Crystal, Symmetry, Method, Result
LuSnO, P4/nmm, MACE-MPA-0 (machine-learned potential), unit cell volume 115.1 Å³; number of formula units Z 2
SrCaRh₃Mg, R3m, PBEsol, "unit-cell volume (hexagonal axes, Z = 3) 339.4 Å³; volume per atom 18.85 Å³"
Li3Cu2PtO6, C2/m, r2SCAN, unit cell volume (Z = 2) 219.4 Å³
Rh₂GaB, P-3m1, r2SCAN, unit cell volume (4 atoms) 50.28 Å³
TaCo₃, R-3m, EAM (force field), unit cell volume (hexagonal axes) 441.3 Å³; number of formula units Z 9
BaAgHgGa₃, P6₃/mmc, HSE06, volume of the unit cell 275.1 Å³; number of atoms in the cell 12
CdSc₂Ag, P4/mmm, r2SCAN, conventional cell volume 83.55 Å³; number of atoms in the cell 4
BaMn₃S₄, Cmc2₁, r2SCAN, unit cell volume 3742 Å³; number of formula units Z 20; volume per atom 23.39 Å³